1. NaAc2WO6 in R-3: r²SCAN+U formation energy -3.02 eV/atom
2. AgBr in P-421m: r²SCAN+rVV10 formation energy -0.41 eV/atom; vs experimental value: AgBr (Fm-3m): formation enthalpy = -100.37 kJ/mol, or -0.52013 eV/atom (298 K)
3. Y2MnCo3Ge4 in P-4m2: DFT-r2SCAN formation energy -0.51 eV/atom
4. Sr6In2N in Fm-3m: DFT-r2SCAN formation energy -0.53 eV/atom
5. Cs2VI2Cl4 in Immm: r²SCAN+U+rVV10 formation energy -1.56 eV/atom
6. SrRh in P63/mmc: DFT-r2SCAN formation energy -0.24 eV/atom
7. K3MnO3 in P21/c: r²SCAN+U formation energy -1.71 eV/atom
8. Nb4TeSe3S4 in Pm: PET-MAD-S 1.6 (machine-learned potential) (remark: doubtful: it includes the strain energy of another functional's geometry) formation energy -1.03 eV/atom
9. L12 TaRh3: RPA@r²SCAN formation energy -0.62 eV/atom
10. Ti4RhPd in P4/mmm: AM05 formation energy -0.53 eV/atom
11. LaAgS in P4/nmm: r²SCAN+D3(BJ) formation energy -1.19 eV/atom
12. AgBiBr4 in P2/c: r²SCAN+rVV10 formation energy -0.67 eV/atom